[r2SCAN] HgO5TlV [C2/c, #15]: EFG asymmetry parameter η at the Tl site = 0.28, Vzz at the V nucleus = 1.25 ×10²¹ V/m², EFG asymmetry parameter η at the V site = 0.60, magnitude of the V quadrupole coupling constant = 1.57 MHz, highest pure quadrupole resonance frequency of vanadium = 0.325 MHz
[r2SCAN] CaSr3 [Pmmm, #47]: EFG asymmetry parameter η at the Ca site = 0.55
[r2SCAN] CoNi3S4 [P-43m, #215]: EFG asymmetry parameter η at the S site = 0.00, magnitude of the S quadrupole coupling constant = 3.36 MHz, highest pure quadrupole resonance frequency of sulfur = 1.68 MHz
[r2SCAN] B2IrRu [P-6m2, #187]: EFG asymmetry parameter η at the Ru site = 0.00
[r2SCAN+U] AgF6FeK2 [Fm-3m, #225]: EFG asymmetry parameter η at the F site = 0.00
[r2SCAN] AgAuBa4 [P4/mmm, #123]: EFG asymmetry parameter η at the Ba site = 0.47, EFG asymmetry parameter η at the Ag site = 0.00
[r2SCAN] AuPt5Si [P4/mmm, #123]: EFG asymmetry parameter η at the Si site = 0.00
[r2SCAN] Ca2La5Y [I4/mmm]: EFG asymmetry parameter η at the Ca site = 0.00, EFG asymmetry parameter η at the Y site = 0.00
[r2SCAN+rVV10] Cu3ScTe4 [P-43m, #215]: EFG asymmetry parameter η at the Te site = 0.00
[r2SCAN+rVV10] CH6Cl5Hg2N3 [C2221, #20]: EFG asymmetry parameter η at the C site = 0.05
[r2SCAN] GaNb4S4Se4 [F-43m, #216]: EFG asymmetry parameter η at the Se site = 0.00, Vzz at the S nucleus = -1.05 ×10²¹ V/m², EFG asymmetry parameter η at the S site = 0.00, magnitude of the S quadrupole coupling constant = 1.76 MHz, highest pure quadrupole resonance frequency of sulfur = 0.882 MHz
[r2SCAN] AgBaCa2 [P4/mmm, #123]: EFG asymmetry parameter η at the Ba site = 0.00, EFG asymmetry parameter η at the Ca site = 0.00
[r2SCAN] AuLaSr2 [Amm2, #38]: EFG asymmetry parameter η at the La site = 0.62
[r2SCAN] FeNa3S8Sn3 [R-3m, #166], Sn-119 Moessbauer spectrometry: EFG asymmetry parameter η at the Sn site = 0.34
[r2SCAN+U] NiTiF6 [Fm-3m]: EFG asymmetry parameter η at the F site = 0.00
[r2SCAN] Hf2Co3Pt3 [Pmmm]: EFG asymmetry parameter η at the Hf site = 0.93